DFT results

According to r²SCAN, CrZn12 intermetallic [I4/mmm] has a magnetic moment per atom of 0.25 Bohr magnetons per atom.
At the r²SCAN level, CaAuInAl intermetallic [Amm2] shows a shear modulus of 41.8 GPa, a Young's modulus E of 105 GPa, a Poisson's coefficient ν of 0.25, a crystal density of 7.24 g/cm^3, a bulk modulus B of 68.9 GPa and a universal elastic anisotropy index of 0.47.
At the r²SCAN level, Sr3Pd4Ga2 intermetallic [C2/m] shows a bulk elastic modulus of 62 GPa.
According to r2SCAN+rVV10 shifted to the HSE06 gap, Cs3La2TbSe6 [C2/m] has an index of refraction at 589 nm for light polarized perpendicular to the ab-plane of 2.32, a refractive index for 589 nm light polarised parallel to the b-axis of 2.43 and a refractive index for 589 nm light polarised parallel to the a-axis of 2.43.
At the HSE06+SOC level, Nb3TeI7 [P3m1] shows a ni(600 K) of 6e+15 cm⁻³ and a ni(900 K) of 4.8e+17 cm⁻³.
According to HSE06, corrected for spin-orbit coupling, ε-TeI4 has a calculated Eg of 2.30 eV.
At the r2SCAN+U and HSE06 level, Ba2FeF6 [Cmce] shows a largest ωLO among the polar modes of 528 1/cm.
According to r²SCAN, the thallium indium aluminum fluoride Tl2InAlF6 [R-3] has a convex hull distance ΔE_hull of 46 meV/atom, a cohesion energy of 4.23 eV/atom, a crystal density of 6.53 g/cm^3 and an energy of formation including the spin-orbit interaction of -2.645 eV/atom.
At the r2SCAN+SOC level, AgScSnSeS2 [Cmcm] shows a spin-orbit-induced spin splitting in the valence band of 0.00 meV, a linear-in-k valence-band spin-splitting parameter of 0.00 eV Å, a spin-orbit-induced spin splitting in the conduction band of 0.00 meV and a spin-splitting coefficient α for conduction electrons of 0.00 eV Å.
At the CHGNet 0.3.0 (machine-learned potential) level, Hf4Fe4Cu2Rh2AlIn3 [Fmm2] (-0.5% biaxial strain in the (001) plane) shows a mean atomic volume of 15.7 Å³/atom.
According to HSE06, Al on Mg's site in SrMg2As2 [P-3m1] (remark: further charges may be stable) has a (+/0) thermodynamic transition level above the valence band edge of 1.92 eV and a (+/0) thermodynamic transition level below the conduction band edge of 0.03 eV.
At the r²SCAN level, the zirconium vanadium phosphide ZrVP [Pnma] shows an average on-site IFC (Zr) of 213 N/m, an average on-site IFC (V) of 206 N/m and an average on-site IFC (P) of 209 N/m.
At the r²SCAN level, TaCo9Al2 [P4/mmm] shows an average net Bader charge per Ta atom of 1.18 e, an average net Bader charge per Co atom of -0.55 e and an average net Bader charge per Al atom of 1.90 e.
At the r2SCAN+rVV10 on a learned potential's paths level, Se migration by the vacancy mechanism in alpha-GeSe [Pnma] (charge: -2, path: the easiest that leads in all three directions) shows an activation energy for migration in all three dimensions of 1.07 eV.
At the r²SCAN level, CePd2In8 intermetallic [C2/m] shows a D(E) averaged from about 0.4 eV below to about 0.4 eV above EF of 1.140 states/eV per atom.
At the r²SCAN level, Ta3MoTc3 intermetallic [Cmmm] shows a mean atomic volume of 15.9 Å³/atom.
At the r2SCAN with HSE06 band edges level, nitrogen at the oxygen position in indium gallium oxide In3GaO6 [Ia-3] shows an emission linewidth at 300 K for hole capture by the -1 charge state of 0.53 eV.
At the r²SCAN level, La2MnPt4Sb3 [P-4m2] shows a ΔHf of -0.99 eV/atom.
At the HSE06 level, Ba8As4OF2 [I4/mmm] shows a calculated minimum vertical gap between the valence and conduction bands of 1.21 eV and a bandgap calculated with spin–orbit coupling (SOC) of 1.13 eV.
At the r2SCAN+SOC level, n-type carriers in tantalum sulfide TaS4 [C2/c] (remark: The undoped crystal's own electrons and holes change the coefficient by 10 μV/K or more up to 10¹⁸ per cm³ at 600 K and up to 10¹⁹ at 900 K, and the second set's often at heavier doping and lower temperature too. Those values hang on the gap, and on giving electrons and holes the same relaxation time. r2SCAN usually makes a gap too narrow. HSE06 gives these bands a gap of 1.29 eV) shows a maximum S²σ/τ at 300 K for abs(S) ≥ 100 μV/K of 9.8 ×10¹⁰ W/(m K² s).
At the r²SCAN level, the cesium lead mercury oxide Cs2PbHgO4 [C2] shows an electron effective mass at 6° from the normal to the ab plane of 0.43 m₀, an electron effective mass along b of 0.75 m₀ and an electron mass 6° off the a-axis of 0.77 m₀.
At the r2SCAN+rVV10 level, tetragonal CsPb2Br5 [I4/mcm] shows a shear modulus (isotropic average) of 11.3 GPa, a Young's modulus (isotropic average) of 28.2 GPa, an isotropic Poisson's ratio of 0.252, an elastic stiffness coefficient c11 of 39.3 GPa, an elastic stiffness coefficient c12 of 22.9 GPa and an elastic stiffness coefficient c13 of 10.4 GPa.
According to r2SCAN+U, the magnesium iron chromium oxide Mg30FeCrO32 [Pmmm] has a ΔHf of -2.94 eV/atom.
When VPt3 (phase not stated) is measured, the ordered moment is 1 μB (for V, 1.7 K, atomically ordered). According to PBEsol, D022 VPt3 [I4/mmm] has a m_spin(V) of 0.63 μB and a m_spin(Pt) of 0.03 μB.